Simulation summary

According to r2SCAN+rVV10, the ZrO₂(110) (polar orthorhombic hafnia structure)/Sn(100) interface has an interfacial distance of 2.43 Å.